DFT results

| Crystal | Symmetry | System | Method | Remark | Result | measured |
|---|---|---|---|---|---|---|
| (110) zincblende GaN surface | F-43m, no. 216 | 8.0 Å film | vdW-DF | - | surface ionization potential (IP) 5.79 eV | GaN (P63mc): surface ionisation energy = 7.5 eV (p-type; sum of electron affinity and band gap) |
| Pb7Cs | R-3m, no. 166 | - | DFT (PBEsol) | - | V/N 35.6 Å3/atom | - |
| Pt3Mo | Pmmm, no. 47 | - | r2SCAN meta-GGA | - | D_calc 18.63 g/cm3; energy relative to competing phases 46 meV per atom; E_coh 5.94 eV per atom; density of states at the Fermi energy 0.66 per eV per atom | - |
| MgO | - | at 9 GPa | HSE06@PBE | - | computed min. direct gap 7.029 eV | MgO (Fm-3m) at ambient pressure: band gap = 7.7 eV (direct, optical) |
| ordered Ge0.5Si0.5C | P-4m2, no. 115 | -2% biaxial strain in the (100) plane | GFN1-xTB (tight binding) | - | V/N 11.4 Å3/atom | - |
| ZnSb2 | P42/mnm | - | r²SCAN+rVV10 | - | V/N 33.8 Å3/atom | - |
| Mg2LiNaH6 | Pmc21, no. 26 | - | r2SCAN meta-GGA | - | ΔHf -0.30 eV per atom | - |
| cubic BiAuCa | - | - | r²SCAN+rVV10 | - | total magnetic moment per atom 0.00 Bohr magnetons per atom | - |
| CoAgGe2 | Pmc21 | - | DFT (PBE) | doubtful: it includes the strain energy of another functional's geometry | ΔHf 0.01 eV per atom | - |
| B2 YMg | Pm-3m, no. 221 | +1.6% uniaxial strain along [110] | r2SCAN meta-GGA | - | lowest Γ-point phonon frequency excluding acoustic modes (imaginary reported as negative) 222.5 cm-1; total EPC strength λ 0.401; electron mean free path at 300 K 4.035 nm | - |
| ZrSSe | P63mc, no. 186 | 2D sheet, 2 layers | RPBE | doubtful | surface ionization potential (IP) 6.17 eV | - |
| NaCuTe | F-43m | - | r²SCAN+rVV10 | - | ΔHf -0.50 eV per atom | - |
| alpha-SnO | - | 2D sheet, 2 layers | PBE+D3(BJ) | - | average nearest-neighbor distance 2.244 Å; vertical height h between the lowest and highest atoms 7.169 Å; average layer-to-layer distance 4.819 Å | - |
| (001) rutile VO2 surface | P42/mnm, no. 136 | 7.1 Å film | r2SCAN meta-GGA | - | work function 5.22 eV | VO2 (P21/c): work function = 4.81 eV |
| TlSbO2 | P2/c, no. 13 | - | HSE06 hybrid DFT | - | computed smallest direct band-gap energy Eg,dir 1.69 eV | - |
| PtNi3Ge4 | Pm | +1.5% biaxial strain in the (100) plane | DFT (PBE) | - | N(E) within ~0.2 eV of EF 0.352 states/eV per atom | - |